1. MgNi4Sb2 [I4/mcm]: r2SCAN cell volume (Z = 4) 430.9 Å³
2. trigonal Ga<sub>6</sub>S<sub>7</sub> [P3m1]: r2SCAN cell volume (13 atoms) 285.6 Å³
3. MgCu2 [P6/mmm]: PBEsol cell volume 41.61 Å³, number of atoms in the cell 3
4. Mg2Zn4S3Te3 [Cm]: r2SCAN cell volume (24 atoms) 605.1 Å³, volume per atom 25.21 Å³